Computed values

DFT (r2SCAN) run on gadolinium thiophosphate (I41/acd), T/K = 600 finished: median phonon MFP for thermal transport = 37 nm, median velocity of the phonons responsible for heat conduction = 2.3 km/s, median heat-carrier lifetime = 12 ps
r²SCAN+U run on iron(III) oxide (Pna21), T/K = 300 finished: median phonon MFP for thermal transport = 27 nm, median velocity of the phonons responsible for heat conduction = 3.2 km/s, median heat-carrier lifetime = 8.6 ps
DFT (r2SCAN) run on Ba5Au2O8 (I4/mmm), T/K = 600 finished: median phonon MFP for thermal transport = 2.9 nm, median velocity of the phonons responsible for heat conduction = 2.0 km/s, median heat-carrier lifetime = 1.7 ps
DFT (r2SCAN) run on Cu2Cr3HfS8 (Pmna), T/K = 600 finished: median phonon MFP for thermal transport = 120 nm, median velocity of the phonons responsible for heat conduction = 2.6 km/s, median heat-carrier lifetime = 34 ps
DFT (r2SCAN) run on SrUO4 (R-3m), at 600 K finished: median phonon MFP for thermal transport = 8.0 nm, median velocity of the phonons responsible for heat conduction = 2.8 km/s, median heat-carrier lifetime = 3.1 ps
r²SCAN+rVV10 run on AgAl5Te8 (P-42m), T/K = 300 finished: median phonon MFP for thermal transport = 33 nm, median velocity of the phonons responsible for heat conduction = 1.5 km/s, median heat-carrier lifetime = 21 ps
DFT (r2SCAN) run on KGd2CuS4 (Cmcm), T/K = 300 finished: median phonon MFP for thermal transport = 36 nm, median velocity of the phonons responsible for heat conduction = 2.2 km/s, median heat-carrier lifetime = 16 ps
r²SCAN+rVV10 run on SnP2Se6 (R3), T/K = 300 finished: median phonon MFP for thermal transport = 46 nm, median velocity of the phonons responsible for heat conduction = 1.9 km/s, median heat-carrier lifetime = 20 ps
DFT (r2SCAN) run on LaBiO3 (R3c), T/K = 300 finished: median phonon MFP for thermal transport = 17 nm, median velocity of the phonons responsible for heat conduction = 1.7 km/s, median heat-carrier lifetime = 7.2 ps
r²SCAN+U run on FeSnF6 (P-1), T/K = 300 finished: median phonon MFP for thermal transport = 11 nm, median velocity of the phonons responsible for heat conduction = 2.6 km/s, median heat-carrier lifetime = 4.2 ps
DFT (r2SCAN) run on PtIn6Ga2O8 (Fm-3m), at 300 K finished: median phonon MFP for thermal transport = 140 nm, median velocity of the phonons responsible for heat conduction = 3.0 km/s, median heat-carrier lifetime = 37 ps
DFT (r2SCAN) run on Sc2TiO5 (Cmcm), at 300 K finished: median phonon MFP for thermal transport = 40 nm, median velocity of the phonons responsible for heat conduction = 4.2 km/s, median heat-carrier lifetime = 7.2 ps
DFT (r2SCAN) run on MgSnTeO6 (P-31c), T/K = 300 finished: median phonon MFP for thermal transport = 86 nm, median velocity of the phonons responsible for heat conduction = 3.9 km/s, median heat-carrier lifetime = 21 ps
r²SCAN+U run on Ca3Mo2O7 (Cc), T/K = 600 finished: median phonon MFP for thermal transport = 18 nm, median velocity of the phonons responsible for heat conduction = 3.4 km/s, median heat-carrier lifetime = 4.8 ps
r²SCAN+rVV10 run on BaAgBiSe3 (P21/m), at 300 K finished: median phonon MFP for thermal transport = 28 nm, median velocity of the phonons responsible for heat conduction = 1.5 km/s, median heat-carrier lifetime = 15 ps
DFT (r2SCAN) run on MgRh2SnO6 (R3), T/K = 600 finished: median phonon MFP for thermal transport = 59 nm, median velocity of the phonons responsible for heat conduction = 3.4 km/s, median heat-carrier lifetime = 14 ps